Computed values

Crystal  Symmetry  System  Method  Core-level-to-VBM binding energy difference [eV]
Cr2O3  R-3c  O 1s core level  HSE  527.34